crystal; space group; functional; result
monoclinic La6SbAs3S2; C2/m, monoclinic; r²SCAN+rVV10; "energy above the convex hull 28 meV atom⁻¹; cohesive energy (E_coh) 5.62 eV atom⁻¹; DOS at the Fermi level 0.32 per eV per atom; band-structure Sommerfeld coefficient γ_band 9.1 mJ/(mol K²); ρ_calc 5.94 g/cm^3; formation energy per atom including spin-orbit coupling -1.992 eV atom⁻¹"
Mo3N2; R-3c; DFT (r2SCAN); "energy above the convex hull 93 meV atom⁻¹; cohesive energy (E_coh) 5.64 eV atom⁻¹; DOS at the Fermi level 0.61 per eV per atom; band-structure Sommerfeld coefficient γ_band 7.20 mJ/(mol K²); ρ_calc 9.26 g/cm^3"
Ba2YMg2Bi4; C2/m; r²SCAN+rVV10; "energy above the convex hull 14 meV atom⁻¹; cohesive energy (E_coh) 3.44 eV atom⁻¹; DOS at the Fermi level 0.12 per eV per atom; band-structure Sommerfeld coefficient γ_band 2.52 mJ/(mol K²); ρ_calc 6.86 g/cm^3; formation energy per atom including spin-orbit coupling -0.911 eV atom⁻¹"
Ta5In; Cmmm; DFT (r2SCAN); "energy above the convex hull 31 meV atom⁻¹; cohesive energy (E_coh) 7.01 eV atom⁻¹; DOS at the Fermi level 0.87 per eV per atom; band-structure Sommerfeld coefficient γ_band 12.24 mJ/(mol K²); ρ_calc 15.29 g/cm^3; formation energy per atom including spin-orbit coupling 0.018 eV atom⁻¹"
monoclinic YMg3Ni2 intermetallic; C2/m, monoclinic; DFT (r2SCAN); "energy above the convex hull 76 meV atom⁻¹; cohesive energy (E_coh) 3.23 eV atom⁻¹; DOS at the Fermi level 0.53 per eV per atom; band-structure Sommerfeld coefficient γ_band 7.56 mJ/(mol K²); ρ_calc 3.86 g/cm^3"
cubic Rh2ZrIn intermetallic; Fm-3m, cubic; DFT (r2SCAN); "energy above the convex hull 25 meV atom⁻¹; cohesive energy (E_coh) 5.57 eV atom⁻¹; DOS at the Fermi level 0.72 per eV per atom; band-structure Sommerfeld coefficient γ_band 6.80 mJ/(mol K²); ρ_calc 10.1 g/cm^3"
NiInTiSe3; P21/m; DFT (r2SCAN); "energy above the convex hull 78 meV atom⁻¹; cohesive energy (E_coh) 4.02 eV atom⁻¹; DOS at the Fermi level 0.45 per eV per atom; band-structure Sommerfeld coefficient γ_band 6.36 mJ/(mol K²); ρ_calc 5.82 g/cm^3"
Th5GeSe4; Immm; r²SCAN+rVV10; "energy above the convex hull 5 meV atom⁻¹; cohesive energy (E_coh) 6.28 eV atom⁻¹; DOS at the Fermi level 0.64 per eV per atom; band-structure Sommerfeld coefficient γ_band 15.1 mJ/(mol K²); ρ_calc 9.74 g/cm^3; formation energy per atom including spin-orbit coupling -1.602 eV atom⁻¹"
SrPtIn; P-62m; DFT (r2SCAN); "energy above the convex hull 28 meV atom⁻¹; cohesive energy (E_coh) 4.15 eV atom⁻¹; DOS at the Fermi level 0.52 per eV per atom; band-structure Sommerfeld coefficient γ_band 3.69 mJ/(mol K²); ρ_calc 9.01 g/cm^3; formation energy per atom including spin-orbit coupling -0.820 eV atom⁻¹"
orthorhombic Zr4PtCu intermetallic; Cmmm, orthorhombic; DFT (r2SCAN); "energy above the convex hull 31 meV atom⁻¹; cohesive energy (E_coh) 5.84 eV atom⁻¹; DOS at the Fermi level 0.77 per eV per atom; band-structure Sommerfeld coefficient γ_band 10.86 mJ/(mol K²); ρ_calc 8.74 g/cm^3; formation energy per atom including spin-orbit coupling -0.444 eV atom⁻¹"
cubic lithium silver copper fluoride Li4AgCu3F12; Im-3, cubic; r²SCAN+U; "energy above the convex hull 43 meV atom⁻¹; DOS at the Fermi level 0.48 per eV per atom; band-structure Sommerfeld coefficient γ_band 22.8 mJ/(mol K²); ρ_calc 4.62 g/cm^3"
orthorhombic Y6GaAl5 intermetallic; Cmmm, orthorhombic; DFT (r2SCAN); "energy above the convex hull 59 meV atom⁻¹; cohesive energy (E_coh) 4.26 eV atom⁻¹; DOS at the Fermi level 0.33 per eV per atom; band-structure Sommerfeld coefficient γ_band 9.5 mJ/(mol K²); ρ_calc 4.39 g/cm^3"
tetragonal iron copper germanide FeCuGe; P4/nmm, tetragonal; DFT (r2SCAN); "energy above the convex hull 94 meV atom⁻¹; cohesive energy (E_coh) 4.09 eV atom⁻¹; DOS at the Fermi level 0.49 per eV per atom; band-structure Sommerfeld coefficient γ_band 3.45 mJ/(mol K²); ρ_calc 7.98 g/cm^3"
B2 CoTi; Pm-3m, cubic; DFT (r2SCAN); "energy above the convex hull 0.0 meV atom⁻¹; cohesive energy (E_coh) 5.11 eV atom⁻¹; DOS at the Fermi level 0.58 per eV per atom; band-structure Sommerfeld coefficient γ_band 2.74 mJ/(mol K²); ρ_calc 6.65 g/cm^3"
Ta4GaC2; Cmcm; DFT (r2SCAN); "energy above the convex hull 63 meV atom⁻¹; cohesive energy (E_coh) 7.69 eV atom⁻¹; DOS at the Fermi level 0.37 per eV per atom; band-structure Sommerfeld coefficient γ_band 6.09 mJ/(mol K²); ρ_calc 14.16 g/cm^3; formation energy per atom including spin-orbit coupling -0.571 eV atom⁻¹"
orthorhombic Sr2MgPt2Al intermetallic; Ibam, orthorhombic; DFT (r2SCAN); "energy above the convex hull 1 meV atom⁻¹; cohesive energy (E_coh) 4.25 eV atom⁻¹; DOS at the Fermi level 0.50 per eV per atom; band-structure Sommerfeld coefficient γ_band 7.08 mJ/(mol K²); ρ_calc 7.10 g/cm^3; formation energy per atom including spin-orbit coupling -0.848 eV atom⁻¹"
monoclinic TaMo6 intermetallic; C2/m, monoclinic; DFT (r2SCAN); "energy above the convex hull 6 meV atom⁻¹; cohesive energy (E_coh) 6.04 eV atom⁻¹; DOS at the Fermi level 0.47 per eV per atom; band-structure Sommerfeld coefficient γ_band 7.77 mJ/(mol K²); ρ_calc 11.27 g/cm^3; formation energy per atom including spin-orbit coupling -0.078 eV atom⁻¹"
orthorhombic praseodymium nickel germanide PrNiGe2; Cmcm, orthorhombic; DFT (r2SCAN); "energy above the convex hull 0.0 meV atom⁻¹; DOS at the Fermi level 0.43 per eV per atom; band-structure Sommerfeld coefficient γ_band 4.04 mJ/(mol K²); ρ_calc 7.61 g/cm^3"
monoclinic lanthanum nickel silicide La3Ni2Si4; C2/m, monoclinic; DFT (r2SCAN); "energy above the convex hull 18 meV atom⁻¹; cohesive energy (E_coh) 5.24 eV atom⁻¹; DOS at the Fermi level 0.58 per eV per atom; band-structure Sommerfeld coefficient γ_band 12.24 mJ/(mol K²); ρ_calc 5.67 g/cm^3"
tetragonal Sr3Au2In intermetallic; P4/mmm, tetragonal; DFT (r2SCAN); "energy above the convex hull 54 meV atom⁻¹; cohesive energy (E_coh) 3.12 eV atom⁻¹; DOS at the Fermi level 0.57 per eV per atom; band-structure Sommerfeld coefficient γ_band 8.10 mJ/(mol K²); ρ_calc 7.25 g/cm^3; formation energy per atom including spin-orbit coupling -0.676 eV atom⁻¹"
orthorhombic HfZnAl intermetallic; Imma, orthorhombic; DFT (r2SCAN); "energy above the convex hull 0.0 meV atom⁻¹; cohesive energy (E_coh) 4.24 eV atom⁻¹; DOS at the Fermi level 0.51 per eV per atom; band-structure Sommerfeld coefficient γ_band 3.60 mJ/(mol K²); ρ_calc 9.07 g/cm^3; formation energy per atom including spin-orbit coupling -0.436 eV atom⁻¹"
tetragonal MnPdAuZn intermetallic; I-4m2, tetragonal; DFT (r2SCAN); "energy above the convex hull 64 meV atom⁻¹; cohesive energy (E_coh) 3.46 eV atom⁻¹; DOS at the Fermi level 0.41 per eV per atom; band-structure Sommerfeld coefficient γ_band 3.88 mJ/(mol K²); ρ_calc 11.66 g/cm^3; formation energy per atom including spin-orbit coupling -0.418 eV atom⁻¹"
Sc4AlSnN; Cmcm; DFT (r2SCAN); "energy above the convex hull 88 meV atom⁻¹; cohesive energy (E_coh) 4.97 eV atom⁻¹; DOS at the Fermi level 0.08 per eV per atom; band-structure Sommerfeld coefficient γ_band 1.40 mJ/(mol K²); ρ_calc 4.02 g/cm^3; formation energy per atom including spin-orbit coupling -1.001 eV atom⁻¹"
trigonal calcium lanthanum platinum arsenide CaLaPt2As2; P-3m1, trigonal; DFT (r2SCAN); "energy above the convex hull 1 meV atom⁻¹; cohesive energy (E_coh) 5.16 eV atom⁻¹; DOS at the Fermi level 0.22 per eV per atom; band-structure Sommerfeld coefficient γ_band 3.12 mJ/(mol K²); ρ_calc 9.05 g/cm^3; formation energy per atom including spin-orbit coupling -1.294 eV atom⁻¹"
trigonal titanium tantalum aluminum carbide Ti3TaAl2C2; P3m1, trigonal; DFT (r2SCAN); "energy above the convex hull 2 meV atom⁻¹; cohesive energy (E_coh) 6.32 eV atom⁻¹; DOS at the Fermi level 0.34 per eV per atom; band-structure Sommerfeld coefficient γ_band 6.32 mJ/(mol K²); ρ_calc 6.00 g/cm^3; formation energy per atom including spin-orbit coupling -0.764 eV atom⁻¹"
monoclinic palladium ruthenium telluride PdRuTe4; P21/c, monoclinic; DFT (r2SCAN); "energy above the convex hull 54 meV atom⁻¹; cohesive energy (E_coh) 3.56 eV atom⁻¹; DOS at the Fermi level 0.72 per eV per atom; band-structure Sommerfeld coefficient γ_band 10.20 mJ/(mol K²); ρ_calc 8.43 g/cm^3; formation energy per atom including spin-orbit coupling -0.303 eV atom⁻¹"
tetragonal yttrium zinc telluride Y5ZnTe4; I4/m, tetragonal; r²SCAN+rVV10; "energy above the convex hull 17 meV atom⁻¹; cohesive energy (E_coh) 4.70 eV atom⁻¹; DOS at the Fermi level 0.32 per eV per atom; band-structure Sommerfeld coefficient γ_band 7.6 mJ/(mol K²); ρ_calc 5.97 g/cm^3; formation energy per atom including spin-orbit coupling -1.347 eV atom⁻¹"
tetragonal LaTeS; P4/nmm, tetragonal; r²SCAN+rVV10; "energy above the convex hull 64 meV atom⁻¹; cohesive energy (E_coh) 5.17 eV atom⁻¹; DOS at the Fermi level 0.22 per eV per atom; band-structure Sommerfeld coefficient γ_band 1.59 mJ/(mol K²); ρ_calc 6.12 g/cm^3; formation energy per atom including spin-orbit coupling -1.900 eV atom⁻¹"
La2YAlN; P4/mmm; r²SCAN+rVV10; "energy above the convex hull 84 meV atom⁻¹; cohesive energy (E_coh) 5.20 eV atom⁻¹; DOS at the Fermi level 0.44 per eV per atom; band-structure Sommerfeld coefficient γ_band 5.20 mJ/(mol K²); ρ_calc 5.47 g/cm^3"
tetragonal ZrInBi2 intermetallic; P4/mmm, tetragonal; r²SCAN+rVV10; "energy above the convex hull 97 meV atom⁻¹; cohesive energy (E_coh) 3.65 eV atom⁻¹; DOS at the Fermi level 0.43 per eV per atom; band-structure Sommerfeld coefficient γ_band 4.04 mJ/(mol K²); ρ_calc 9.94 g/cm^3; formation energy per atom including spin-orbit coupling -0.186 eV atom⁻¹"
tetragonal Mn2LaGeSi; I4mm, tetragonal; DFT (r2SCAN); "energy above the convex hull 2 meV atom⁻¹; cohesive energy (E_coh) 4.43 eV atom⁻¹; DOS at the Fermi level 0.45 per eV per atom; band-structure Sommerfeld coefficient γ_band 5.25 mJ/(mol K²); ρ_calc 6.07 g/cm^3"
orthorhombic ordered CrAs0.25P0.75; Pmm2, orthorhombic; DFT (r2SCAN); "energy above the convex hull 17 meV atom⁻¹; cohesive energy (E_coh) 3.88 eV atom⁻¹; DOS at the Fermi level 0.36 per eV per atom; band-structure Sommerfeld coefficient γ_band 1.68 mJ/(mol K²); ρ_calc 5.19 g/cm^3"